## bismuth triiodide [P6₃22]
PBE results
cell volume: 353.9 Å³
number of atoms in the cell: 8
volume per atom: 44.24 Å³

## Ca5MgAu6 [Immm]
r2SCAN results
unit-cell volume (Z = 2): 539.8 Å³

## γ′-tetrairon nitride [Pm3̄m]
LAK results
conventional cell volume (5 atoms): 57.50 Å³

## yttrium iridium silicide Y₃IrSi₃ [C2/m]
r2SCAN results
volume of the unit cell (Z = 4): 565.6 Å³
volume per atom: 20.20 Å³

## scandium iron germanide ScFe₂Ge₂ [I4/mmm]
PBE results
unit-cell volume (Z = 2): 153.0 Å³

## Y5S7 [C2/m]
MACE-MPA-0 (machine-learned potential) results
volume of the unit cell (24 atoms): 551.7 Å³

## gallium nitride [R3m]
r2SCAN+D3(BJ) results
volume of the conventional unit cell (hexagonal axes): 338.2 Å³
number of atoms in the cell: 30

## ZnCd3Hg2Se4Te2 [Cm]
r2SCAN+rVV10 results
volume of the conventional unit cell (Z = 2): 706.1 Å³

## Gd₃SbO₇ [Cmcm]
MACE-MPA-0 (machine-learned potential) results
conventional cell volume (44 atoms): 615.1 Å³

## Ca2LaTaO6 [Pc]
HSE06 results
unit cell volume: 272.8 Å³
number of formula units Z: 2
volume per atom: 13.64 Å³

## double perovskite Ba2CdWO6 [Fm-3m]
PBEsol results
unit cell volume (40 atoms): 578.8 Å³

## VNi₅ intermetallic [C2/m]
r2SCAN results
unit cell volume: 128.3 Å³
number of atoms in the cell: 12

## silver metasilicate [Cmcm]
PBEsol results
cell volume V: 341.0 Å³
number of formula units Z: 4

## LiHgC12 [P6/mmm]
PBEsol results
cell volume: 167.9 Å³
number of atoms in the cell: 14

## MnNiAl₂ intermetallic [P4/mmm]
PBEsol results
volume of the unit cell (4 atoms): 48.66 Å³

## Cs₂Ni₄Se₃S [Amm2]
HSE06 results
remark: doubtful: it relaxed to a cell whose proportions differ from the given one's by over 8%
volume of the unit cell (20 atoms): 465.9 Å³

## Hf₃CN₂ [I4/mmm]
MS0 results
cell volume V (12 atoms): 140.6 Å³

## Na₂Co(AsO₄)(CO₃) [P2₁/m]
r2SCAN+U results
volume of the unit cell (Z = 2): 296.9 Å³

## SrScCuSSe2 [Cmcm]
r2SCAN results
unit cell volume (24 atoms): 519.9 Å³

## Nd2SeS2 [Pnma]
HSE06+D3 results
conventional cell volume (Z = 4): 469.6 Å³
volume per atom: 23.48 Å³

## YTaBr₃Cl₅ [P1]
PBE+D3(BJ) results
cell volume V: 300.5 Å³
number of formula units Z: 1
volume per atom: 30.05 Å³

## hcp silver [P6₃/mmc]
PBEsol results
unit cell volume (2 atoms): 33.43 Å³
volume per atom: 16.71 Å³

## GaAlO3 [Cm]
PBEsol results
cell volume V: 200.0 Å³
number of formula units Z: 4
volume per atom: 10.00 Å³

## BaSc2O(BO3)2 [R32]
r2SCAN results
cell volume (hexagonal axes): 637.9 Å³
number of atoms in the cell: 36
volume per atom: 17.72 Å³

## spinel nickel cobalt sulfide
CHGNet 0.3.0 (machine-learned potential) results
unit cell volume (Z = 8): 812.1 Å³

## 1T-titanium ditelluride
B3LYP results
remark: it relaxed far from the starting structure
volume of the unit cell (3 atoms): 127.9 Å³

## LaTiIr₂Ga intermetallic [I4̄m2]
optB86b-vdW results
volume of the conventional unit cell: 192.2 Å³
number of atoms in the cell: 10

## scandium indium oxide ScInO₃ [R3c]
r2SCAN results
cell volume (hexagonal axes): 366.9 Å³
number of formula units Z: 6

## barium gold phosphide BaAu₂P₂ [I4/mmm]
r2SCAN results
cell volume V (Z = 2): 212.9 Å³

## La₈RuIn₃ intermetallic [P6₃mc]
r2SCAN results
cell volume V (Z = 2): 767.5 Å³

## Ca₃O(OH)₄ [R3̄m]
vdW-DF-cx results
unit cell volume (hexagonal axes, 36 atoms): 396.0 Å³

## hafnium molybdenum tungsten oxide Hf₂MoWO₁₀ [Pm]
r2SCAN results
volume of the conventional unit cell: 235.8 Å³
number of atoms in the cell: 14